Formula	Symmetry	Method	Result
CaB2O4	P21	r2SCAN	unit cell volume 251.2 Å³; number of atoms in the cell 28; volume per atom 8.970 Å³
HfCoRuGa	F-43m	r2SCAN	unit cell volume 228.0 Å³; number of atoms in the cell 16